Formula  Space group  System  experiment  Method  Remark  Calculated energy band gap [eV]
RbPdIO6  P312  -  -  DFT-HSE06  -  3.34
trigonal In2Cu2Co  P3m1, No. 156  at a pressure of 8 GPa  -  MVS  -  0.00
orthorhombic Ta2ZnO6  Pbcn, No. 60  -  band gap = 4.36 eV  r²SCANh  -  4.43
cubic Mn3Ge7  Im-3m, No. 229  -  -  DFT-r2SCAN  -  0.00
tetragonal GaBiSr2O6  I4/m, No. 87  -  -  DFT-HSE06  -  1.76
tetragonal CuPd2Hf  I4/mmm, No. 139  -  -  DFT (LDA)  -  0.00
Si7C  Pm  at 10 GPa  -  v2-sregTM  -  0.00
α-SeO2  -  -  -  GW (G₀W₀@r²SCAN)  -  5.82
rhombohedral Ca2NBr (11-20) surface  R-3m, No. 166  5.5 Å thick film  -  DFT-PBEsol  -  0.60
rhombohedral ZnPd12Fe6  R-3, No. 148  -  -  DFT-r2SCAN  -  0.00
trigonal Sn2Pd4Ca3P2  P-3m1, No. 164  -  -  DFT-r2SCAN  -  0.00
OsTlBr6  R-3m  on the lattice of OsTlCl6  -  DFT-r2SCAN  -  0.43
tetragonal ZnLiKS2  I-4m2, No. 119  -  -  DFT-HSE06  -  3.67
FeSO3·3H2O  P21/c  -  -  DFT-HSE06  -  4.19
tetragonal InB3As2Sb2  P-4m2, No. 115  -  -  MS0  -  0.29
tetragonal ordered ScTe0.8Se0.2  I4/mmm, No. 139  -  -  r²SCAN+rVV10  -  0.00
monoclinic K3Sb2N2O6F7  C2/m, No. 12  -  -  DFT-HSE06  -  4.96
FeIn2Cl8  C2/m  -  -  DFT-HSE06  -  3.42
triclinic RaSiO3  P-1, No. 2  -  -  DFT-r2SCAN  -  4.38
orthorhombic CH4N3Rb  Pnma, No. 62  -  -  DFT-HSE06  -  5.41
orthorhombic Sb2Se3  -  -  band gap = 1.18 eV (298 K)  GW (G₀W₀@r²SCAN)  -  1.47
monoclinic PmLaRb2Se4  P2/m, No. 10  -  -  DFT-HSE06  4f levels left out  2.80
orthorhombic ordered Sr0.25Ca0.75  Pmm2, No. 25  -  -  DFT-r2SCAN  -  0.00
hexagonal SnLiSr  P-6m2, No. 187  -  -  HSE03  -  0.00
monoclinic Cs6B2S5O  Pm, No. 6  -  -  DFT-HSE06  -  2.52
C3H7O8Yb  P-1  -  -  r²SCAN+rVV10  -  1.01
Si3Ge2Sn  I-4m2  -  -  DFT-HSE06  -  0.70
tetragonal La4PSe3  I4/mmm, No. 139  -  -  DFT-r2SCAN  -  0.00
KAlGeO4  I-4  on the lattice of KAlSiO4  -  RS-DDH  -  8.32
tetragonal Ti2SrPbO6  P4/mmm, No. 123  -  Pb0.5Sr0.5TiO3 (alloy): optical gap = 3.55 eV (film)  DFT-HSE06  -  3.23
tetragonal Y2CeH6  I4/mmm, No. 139  -  -  DFT-r2SCAN  -  0.00
orthorhombic NiInLi2F8  Cmmm, No. 65  at a pressure of 9 GPa  -  DFT-HSE06  -  3.35